Calculated properties

| Crystal | Symmetry | System | Method | Remark | Surface formation energy [J/m2] |
|---|---|---|---|---|---|
| tetragonal K<sub>2</sub>NaO<sub>4</sub>Sb(100) slab | I-4, no. 82 | 15.3 Å film | DFT-LDA | doubtful: it includes the strain energy of another functional's geometry | 0.37 |
| orthorhombic Ag<sub>3</sub>BaSr(001) slab | Cmcm, no. 63 | top layer Ag3BaSr, then Ag3BaSr | DFT (r2SCAN) | - | 0.63 |
| rhombohedral Co<sub>8</sub>Hf<sub>2</sub>NbSc(02-21) slab | R3m, no. 160 | - | DFT (r2SCAN) | - | 2.51 |
| cubic CuMg<sub>3</sub>Sc<sub>4</sub>(321) slab | Im-3m, no. 229 | - | DFT (r2SCAN) | - | 1.18 |
| monoclinic S<sub>6</sub>Sc<sub>5</sub>(010) slab | C2/m, no. 12 | 16.3 Å film | hybrid DFT (HSE06) | doubtful: it includes the strain energy of another functional's geometry | 1.50 |
| tetragonal CoFe<sub>4</sub>Ni<sub>2</sub>Pd(100) slab | I4mm, no. 107 | 9.0 Å film | DFT-LDA | doubtful: it includes the strain energy of another functional's geometry | 3.08 |
| SrCuO2(O2) | P-1 | (001) surface | r2SCAN+U | - | 0.39 |
| tetragonal Au<sub>4</sub>RhY<sub>5</sub>(110) slab | P4/mmm, no. 123 | 9.9 Å film | DFT (PBEsol) | - | 1.09 |